Computed values

| formula | symmetry | theory | remark | energy relative to the composition-weighted average of SrSnO₃ and SrZrO₃ in their I4/mcm forms [meV per atom] |
|---|---|---|---|---|
| Sr₄Zr₃SnO₁₂ | P4/m | DFT (LDA) | doubtful: it includes the strain energy of another functional's geometry | -10.04 |